DFT results

MnO(SeO$_{4}$) in C2/c | HSE | theoretical smallest valence-to-conduction band separation at the same k-point: 1.97 eV